Within r2SCAN+rVV10, Mn₂TiS₆ (space group P3̄m1) is found to have a calculated density of 3.47 g/cm3, a ΔE vs. competing phases of 1 meV/atom and a cohesive energy of 4.40 eV/atom.
Within r²SCAN, ordered CoIn₀.₂Ga₀.₈ (space group R3̄m) is found to have a calculated density of 9.23 g/cm3, a ΔE vs. competing phases of 86 meV/atom, a cohesive energy of 3.81 eV/atom and an electronic DOS g(E_F) of 0.34 per eV per atom.
Within r²SCAN, Th₆RuSi₂ (space group I4/mcm) is found to have a calculated density of 10.81 g/cm3, a ΔE vs. competing phases of 71 meV/atom, a cohesive energy of 6.16 eV/atom and an electronic DOS g(E_F) of 0.89 per eV per atom.
Within r²SCAN, KNiAs (space group Pnma) is found to have a calculated density of 3.78 g/cm3, a ΔE vs. competing phases of 10 meV/atom, a cohesive energy of 3.23 eV/atom and an electronic DOS g(E_F) of 0.41 per eV per atom.
Within r²SCAN, Mg₂CdAs₂ (space group P3m1) is found to have a calculated density of 4.75 g/cm3, a ΔE vs. competing phases of 33 meV/atom and a cohesive energy of 2.60 eV/atom.
Within r2SCAN+U, PbMn₂O₆ (space group P3̄1m) is found to have a calculated density of 7.10 g/cm3 and a ΔE vs. competing phases of -30 meV/atom.
Na₂MgH₄ (space group I4/mmm) was studied in r2SCAN+rVV10, where its calculated density equals 1.46 g/cm3, its ΔE vs. competing phases equals 18 meV/atom and its cohesive energy equals 2.22 eV/atom.
TlPbVO4 (space group Ama2) was studied in r²SCAN, where its calculated density equals 6.80 g/cm3 and its cohesive energy equals 4.91 eV/atom.